Formula, Space group, Case, Method, Result
HfO2, Pca21, "As migration by the interstitial mechanism, polar orthorhombic, charge +5", r2SCAN meta-GGA, migration barrier (along [0 0 1]) 2.45 eV; upper bound on the migration barrier (within the (0 1 0) plane) 2.96 eV; upper bound on the migration barrier (in all three dimensions) 3.50 eV
SrSiN₂, P2₁/c, valence-band holes, HSE06 + SOC, Seebeck coefficient at 300 K (doping 1e+18 per cm³) 558 μV/K; Seebeck coefficient at 300 K (doping 1e+19 per cm³) 361 μV/K; Seebeck coefficient at 300 K (doping 1e+20 per cm³) 182 μV/K; Seebeck coefficient at 300 K (doping 1e+21 per cm³) 78 μV/K
pyrochlore cadmium pyrotantalate, -, valence-band holes, HSE06 + SOC, Seebeck coefficient at 600 K (doping 1e+18 per cm³) 814 μV/K; Seebeck coefficient at 600 K (doping 1e+19 per cm³) 616 μV/K; Seebeck coefficient at 600 K (doping 1e+20 per cm³) 417 μV/K; Seebeck coefficient at 600 K (doping 1e+21 per cm³) 217 μV/K
Mg₆Ni, P1̄, -, r2SCAN meta-GGA, elastic constant (C45) -6.9 GPa; elastic constant (C46) 7.3 GPa; elastic constant (C56) -1.7 GPa